{"compound": "La2TaNbO8", "space_group": "No. 5", "method": "DFT-r2SCAN", "cell volume V [Å³]": 332.4, "number of formula units Z": 2, "volume per atom [Å³]": 13.85}